Simulation summary

## AgBiOS (P4/nmm)
BSE on r2SCAN results
linear dichroism of the O K edge: 0.354 Mb
depth of the O K edge's first peak under the conduction band by the Bethe-Salpeter equation: -1.9 eV